DFT results

At the r2SCAN+rVV10 level, Mn1 Nb1 Te5 (Cmcm, no. 63) shows a density of states at the Fermi level with spin-orbit coupling of 0.24 per eV per atom.

At the r2SCAN meta-GGA level, Au3 Rh2 Y3 (P-62m, no. 189) shows a density of states at the Fermi level with spin-orbit coupling of 0.46 per eV per atom.

According to r2SCAN+rVV10, Ba4 I2 Ir1 S1 (P2/m, no. 10) has a density of states at the Fermi level with spin-orbit coupling of 0.47 per eV per atom.

According to r2SCAN meta-GGA, Fe4 Hf1 W1 (F-43m, no. 216) has a density of states at the Fermi level with spin-orbit coupling of 0.86 per eV per atom and a cohesive energy including spin-orbit coupling of 5.33 eV per atom.

At the r2SCAN meta-GGA level, Au1 Cd1 Eu1 (Pnma, no. 62) shows a density of states at the Fermi level with spin-orbit coupling of 0.87 per eV per atom.

At the r2SCAN meta-GGA level, Hf4NbRu5 (P4/mmm) shows a density of states at the Fermi level with spin-orbit coupling of 0.41 per eV per atom and a cohesive energy including spin-orbit coupling of 6.84 eV per atom.

At the r2SCAN meta-GGA level, Co2 Mn1 Pt8 (C2/m, no. 12) shows a density of states at the Fermi level with spin-orbit coupling of 0.77 per eV per atom and a cohesive energy including spin-orbit coupling of 5.09 eV per atom.

According to r2SCAN+rVV10, As2 Sb1 Te1 Y4 (P2/m, no. 10) has a density of states at the Fermi level with spin-orbit coupling of 0.24 per eV per atom.

At the r2SCAN meta-GGA level, Co1 Fe1 Sb2 Ti2 (R3m, no. 160) shows a density of states at the Fermi level with spin-orbit coupling of 0.43 per eV per atom.

According to r2SCAN meta-GGA, Mg2 Sn1 Y3 (P-3m1, no. 164) has a density of states at the Fermi level with spin-orbit coupling of 0.56 per eV per atom.

According to r2SCAN meta-GGA, Cu4 Dy3 Sn4 (Immm, no. 71) has a density of states at the Fermi level with spin-orbit coupling of 0.19 per eV per atom.

According to r2SCAN meta-GGA, Al1 Li1 Pt2 (I4/mmm, no. 139) has a density of states at the Fermi level with spin-orbit coupling of 0.17 per eV per atom and a cohesive energy including spin-orbit coupling of 4.85 eV per atom.

According to r2SCAN meta-GGA, In3 Pt1 Sc4 (P4/mmm, no. 123) has a density of states at the Fermi level with spin-orbit coupling of 0.65 per eV per atom.

According to r2SCAN meta-GGA, Ir12 P7 Y2 (P-3, no. 147) has a density of states at the Fermi level with spin-orbit coupling of 0.46 per eV per atom and a cohesive energy including spin-orbit coupling of 5.88 eV per atom.

According to r2SCAN meta-GGA, Zr5Sn3S (P63/mcm) has a density of states at the Fermi level with spin-orbit coupling of 0.39 per eV per atom.

According to r2SCAN meta-GGA, Ac1 In1 Li1 Pt2 (I-4m2, no. 119) has a density of states at the Fermi level with spin-orbit coupling of 0.36 per eV per atom.

At the r2SCAN meta-GGA level, Ir3 Se2 Te4 (C2/m, no. 12) shows a density of states at the Fermi level with spin-orbit coupling of 0.18 per eV per atom.

At the r2SCAN meta-GGA level, BaPt2Zn3 (Cmcm) shows a density of states at the Fermi level with spin-orbit coupling of 0.40 per eV per atom.

According to r2SCAN meta-GGA, O6 Pt1 Ru1 Sr2 (C2/m, no. 12) has a density of states at the Fermi level with spin-orbit coupling of 0.17 per eV per atom.

At the r2SCAN meta-GGA level, YCoSn3 (I4mm) shows a density of states at the Fermi level with spin-orbit coupling of 0.33 per eV per atom.

At the r2SCAN+rVV10 level, La2 Te1 (Cmcm, no. 63) shows a density of states at the Fermi level with spin-orbit coupling of 0.87 per eV per atom.

According to r2SCAN meta-GGA, Ba1 Li1 N4 Pu2 (Cmcm, no. 63) has a density of states at the Fermi level with spin-orbit coupling of 0.34 per eV per atom.

According to r2SCAN meta-GGA, Ag1 Pd1 Pt2 (R-3m, no. 166) has a density of states at the Fermi level with spin-orbit coupling of 0.99 per eV per atom.

According to r2SCAN meta-GGA, CaPtP (I41md) has a density of states at the Fermi level with spin-orbit coupling of 0.32 per eV per atom and a cohesive energy including spin-orbit coupling of 4.79 eV per atom.